Calculated properties

formula	symmetry	system	functional	remark	result
SSe	#129	-	r²SCAN+rVV10	-	compression modulus 27 GPa
Au$_{2}$BiIn	#166	-	r2SCAN	-	total DOS at the Fermi energy calculated with SOC 0.44 per eV per atom
BaGaIO$_{6}$	#149	-	HSE06	-	theoretical smallest valence-to-conduction band separation at the same k-point 4.53 eV; theoretical SOC-corrected band gap 4.44 eV; theoretical minimum vertical band gap in the presence of SOC 4.52 eV
RuSe$_{2}$	#58	-	r2SCAN	-	average partial charge on ruthenium by Bader partitioning 0.43 e; average partial charge on selenium by Bader partitioning -0.21 e
Nowotny chimney-ladder Si$_{7}$Tc$_{4}$	-	-	r2SCAN	-	average partial charge on technetium by Bader partitioning -0.52 e; average partial charge on silicon by Bader partitioning 0.30 e
MoRh$_{6}$Sn	#123	-	MGGAC	-	electronic density of states near the Fermi level (within about 0.2 eV) 0.582 states/eV per atom
trigonal BaMg$_{2}$P$_{2}$(10$\bar{1}$1) with a monoclinic TaAs$_{2}$(20$\bar{1}$) overlayer	-	-	r²SCAN+rVV10 with HSE06 band edges	this method failed a lab check: a barrier's change between two metals on one substrate	E$_{c}$ − E$_{F}$ at the interface 0.94 eV; E$_{F}$ − E$_{v}$ at the interface 0.82 eV
Sn3Ge4C	P3m1	-1% uniaxial strain along [0001]	HSE03	-	average volume per atom 23.9 Å3/atom
Ta2FeB2	Immm	-	r2SCAN	-	electric field gradient V$_{zz}$ at B 0.30 ×10²¹ V/m²; η$_{Q}$(B) 0.71; absolute value of the nuclear quadrupole coupling constant of boron 0.296 MHz; highest nuclear quadrupole resonance frequency of boron 0.160 MHz
Ba3Ga4Sn4	Immm	119Sn Mössbauer spectrum	r2SCAN	-	mean isomer shift δ with respect to CaSnO$_{3}$ or SnO$_{2}$ 2.13 mm/s
C2H5N3O4S2	P212121	-	r²SCAN+rVV10	-	E_above_hull 168 meV/atom; cohesive energy per atom 4.27 eV per atom; ρ$_{calc}$ 1.97 g/cm³
NbTe3	Cmcm	-	r²SCAN+rVV10	-	reflectance at 450 nm 47 %; reflectance at 550 nm 41 %; reflectance at 633 nm 41 %; reflectance at 650 nm 41 %
H$_{5}$Pu$_{2}$	#141	-	r2SCAN	-	nearest-neighbour Pu–H distance 2.30 angstrom; closest H–H contact distance 2.40 angstrom
AgCsSe$_{2}$Zn	#67	-	r2SCAN	doubtful	hole effective mass (harmonic mean over directions) 0.933 m0
BMnTc$_{2}$	#63	-	r2SCAN	-	ρ$_{calc}$ 9.18 g/cm³; energy relative to the most stable decomposition products -11 meV/atom; cohesive energy per atom 5.78 eV per atom; D(E$_{F}$) 0.50 per eV per atom
L12 Fe3Ga	Pm-3m	double counting: fixed, bands: r2scan, kelvin: 600	r²SCAN+DMFT at 600 K with a fixed double counting, paramagnetic	-	paramagnetic DMFT band gap 0.0 eV; maximum single-axis long-lived local moment of the paramagnetic phase from DMFT 1.70 μB; largest single-axis instantaneous local moment from dynamical mean-field theory 2.28 μB
SrCdAsH	P63mc	at 300 K	r2SCAN	-	upper cut-off frequency enclosing 50% of the integrated spectral thermal conductivity κ(ω) 49 cm-1; upper cut-off frequency enclosing 90% of the integrated spectral thermal conductivity κ(ω) 107 cm-1
Sr2IrO5	Pnma	-	r2SCAN	-	electron density-of-states effective mass 4.2 m0; 300 K effective density of conduction-band states N$_{C}$ 2.2e+20 cm⁻³; energy offset of the next same-spin conduction band 0.01 eV; valence-band hole effective mass 3.2 m0; effective hole mass for density of states calculations 6.1 m0; effective density of states for holes at room temperature 3.8e+20 cm⁻³
zinc-blende BeTe	-	+1.5% shear strain between [110] and [001]	PBEsol	-	strain energy E$_{s}$ 0.786 meV/atom; τ 0.762 GPa
Cr$_{4}$SnTe$_{8}$	#166	-	r²SCAN+rVV10	-	Cr 3d partial density of states at the Fermi level per eV per Cr atom 0.23; Sn 5s partial density of states at the Fermi level per eV per Sn atom 0.17; Sn 5p partial density of states at the Fermi level per eV per Sn atom 0.12; Te 5s partial density of states at the Fermi level per eV per Te atom 0.010; Te 5p partial density of states at the Fermi level per eV per Te atom 0.41
Y3HfPd12	P4/mmm	-	r2SCAN	-	electric field gradient V$_{zz}$ at Hf -2.06 ×10²¹ V/m²; η$_{Q}$(Hf) 0.00; absolute value of the nuclear quadrupole coupling constant of hafnium 168 MHz; highest nuclear quadrupole resonance frequency of hafnium 36.0 MHz
AlN$_{2}$PTi$_{4}$	#187	-	r2SCAN	-	DOS at E$_{F}$ 0.32 per eV per atom
Cu$_{2}$TiZr	#123	-	r2SCAN	-	L* 76; color coordinate a* 1; CIELAB yellow-blue coordinate b* 7; CIE 1976 a,b chroma 7
vertical In2Se3-tet/GeS heterostructure of monolayers	-	-	HSE06 with r²SCAN's spin-orbit shift	-	theoretical bandgap of GeS 2.380 eV; theoretical bandgap of In$_{2}$Se$_{3}$-tet 1.504 eV